DFT results

K8At5Br3 [R-3m] was studied in r2SCAN+rVV10 with HSE06 band edges, where its depth of the n-type pinning level below EC equals -0.61 eV.